Computed values

Sc2CaO4 (space group Cmcm) was studied in r2SCAN, where its vibrational entropy at 50 K equals 3.5 J/(mol K), its vibrational entropy at 100 K equals 20.3 J/(mol K), its vibrational entropy at 200 K equals 72.1 J/(mol K), its vibrational entropy at 298 K equals 121.1 J/(mol K), its vibrational entropy at 600 K equals 227.5 J/(mol K) and its vibrational entropy at 1000 K equals 312.9 J/(mol K). tetragonal Nb5Ge3 was studied in r2SCAN, where its C_V at 50 K equals 36.8 J/(mol K), its C_V at 100 K equals 111.2 J/(mol K), its C_V at 200 K equals 168.8 J/(mol K), its C_V at 298 K equals 184.8 J/(mol K), its C_V at 600 K equals 196.0 J/(mol K) and its C_V at 1000 K equals 198.4 J/(mol K). Cr3S4 (space group P63/m) was studied in r2SCAN, where its E above hull equals 60 meV per atom, its E_coh per atom equals 4.14 eV/atom, its DOS at the Fermi level equals 0.45 per eV per atom, its unrenormalised electronic heat capacity coefficient equals 7.49 mJ/(mol K²) and its volumetric mass density equals 3.65 g/cm3. In the lab, Cr3S4 (brezinaite, C2/m) shows a density of 4.12 g/cm³. Within PBEsol+DMFT, VMo3S8 (space group P-6m2) is found to have an electronic specific heat coefficient C_el/T of 11.95 mJ/(mol K²).